DFT results

Formula & Space group & System & Theory & Result \\
\hline
orthorhombic Co4HfSc3 & Pmmm, orthorhombic & -0.75% biaxial strain in the (001) plane & PBEsol+DMFT & electronic heat capacity coefficient γ 23.440 mJ/(mol K²) \\
cubic ScW4Zr & F-43m, cubic & - & r²SCAN & energy above hull 37 meV/atom; cohesive energy 6.96 eV/atom; states at Fermi level 0.61 per eV per atom; unenhanced Sommerfeld coefficient 8.70 mJ/(mol K²); density 13.11 g/cm³; formation energy with spin-orbit coupling -0.018 eV/atom \\
Fe5WSi4 & P4/mmm & - & PBEsol+DMFT & electronic heat capacity coefficient γ 8.30 mJ/(mol K²) \\
Nb2FeGa3 & P63/mmc & (10-10) surface, 8.7 Å film & PBEsol+DMFT & electronic heat capacity coefficient γ 14.346 mJ/(mol K²) \\
hexagonal BRh2Y & P6_222, hexagonal & - & r²SCAN & energy above hull 44 meV/atom; cohesive energy 6.07 eV/atom; states at Fermi level 0.50 per eV per atom; unenhanced Sommerfeld coefficient 4.72 mJ/(mol K²); density 8.23 g/cm³ \\
monoclinic Ga2Sr2Zn & C2/m, monoclinic & - & r²SCAN & energy above hull 31 meV/atom; cohesive energy 2.57 eV/atom; states at Fermi level 0.58 per eV per atom; unenhanced Sommerfeld coefficient 6.80 mJ/(mol K²); density 4.81 g/cm³ \\
rhombohedral AgNaO8Sc2Zn4 & R-3m, rhombohedral & - & r2SCAN, harmonic, at constant volume & harmonic heat capacity at 298 K by r2SCAN 320 J/(mol K) \\
orthorhombic F7Hg2K2 & Cmmm, orthorhombic & - & r²SCAN & energy above hull 82 meV/atom; cohesive energy 2.76 eV/atom; states at Fermi level 0.54 per eV per atom; unenhanced Sommerfeld coefficient 14.0 mJ/(mol K²); density 5.54 g/cm³; formation energy with spin-orbit coupling -1.966 eV/atom \\
triclinic As5Ba3WY & P-1, triclinic & - & PET-MAD, harmonic, at constant volume, on a structure that the potential relaxed and DFT didn't & harmonic heat capacity at 298 K by a learned potential 240 J/(mol K) \\
monoclinic Co2Ni3Pt2 & C2/m, monoclinic & - & PBEsol+DMFT & electronic heat capacity coefficient γ 138.18 mJ/(mol K²) \\
monoclinic HfNiSi2Zr & C2/m, monoclinic & - & r²SCAN & energy above hull 6 meV/atom; cohesive energy 6.14 eV/atom; states at Fermi level 0.60 per eV per atom; unenhanced Sommerfeld coefficient 7.00 mJ/(mol K²); density 8.12 g/cm³; formation energy with spin-orbit coupling -0.933 eV/atom \\
langasite-type Fe3O14Si2Sr3Ta & - & - & a learned potential, harmonic, on a structure that the potential relaxed and DFT didn't & ratio of the lowest phonon gap's upper edge to its lower (1 if there is no gap) by a learned potential 1.03; zero-point energy by a learned potential 72.5 meV per atom; vibrational entropy at 298 K by a learned potential 467 J/(mol K) \\